Calculated properties

Q: What does r2SCAN meta-GGA give for Cu3 Fe1 [P4/mmm, no. 123]?
A: The field gradient Vzz (Fe) is 5.76 ×10²¹ V/m² and the field gradient's asymmetry (Fe) is 0.00.

Task: estimate the r²SCAN+rVV10 shifted to the HSE06 gap result for BiIn3S6 [P21/m].
Answer: theoretical onset above band gap 0.18 eV, onset of direct absorption at 10 per μm 2.84 eV, direct absorption at 589 nm 0.00 per μm and efficiency of an ideal solar cell 0.5 μm thick by direct absorption 11.6 %

Task: estimate the DFT-LDA result for Ca1 Ge2 Mg5 O2 [Imm2, no. 44].
Answer: volume 15.8 Å³/atom

Task: estimate the G0W0+BSE result for F5 Mo1 Na2 [P4/mmm, no. 123] (remark: not the ground state).
Answer: binding energy of the lowest direct exciton 3.709 eV

Q: What does r2SCAN meta-GGA give for TiVInC [P63mc] (remark: doubtful: a missing or small moment may come from starting with too little spin, or none)?
A: The density of states within about 0.4 eV of the Fermi level is 0.555 states/eV per atom.

Q: What does r²SCAN+rVV10 give for I2 Te2 U1 [C2/m, no. 12]?
A: The field gradient Vzz (I) is -15.5 ×10²¹ V/m², the field gradient's asymmetry (I) is 0.85, the quadrupole coupling size (I) is 259 MHz and the highest NQR line (I) is 70.1 MHz.

Task: estimate the r²SCAN+rVV10 result for Ba1 Cu2 Te2 [Pnma, no. 62].
Answer: electron effective mass 0.53 m_e

Task: estimate the r2SCAN meta-GGA result for N1 Ti1 Y1 [C2, no. 5].
Answer: volume 16.5 Å³/atom

Q: What does DFT-LDA give for InSb [P4/nmm] (on the lattice of InBi)?
A: The lowest optical phonon at the zone centre (negative if imaginary) is 43.96 cm⁻¹.

Q: What does r2SCAN meta-GGA give for Ag1 Au1 Ba1 [P6̄m2, no. 187]?
A: The width of hyperbolic range is 0.00 eV and the mean interband ε2 from 800 to 2500 nm is 18.

Task: estimate the r2SCAN meta-GGA result for Al1 Ga1 Pt2 Sr2 [Ibam, no. 72].
Answer: unscreened plasma energy of free electrons 4.67 eV, least unscreened plasma energy over polarisations 2.13 eV, lowest plasmon 11.90 eV, plasmonic quality −ε1/ε2 at 633 nm 0.16, sunlight absorbed by an opaque piece 40 % and daylight through a 10 nm film 36 %

Task: estimate the r2SCAN meta-GGA result for NaLi2VSe4 [I-42m].
Answer: r2SCAN gap without the coupling 1.28 eV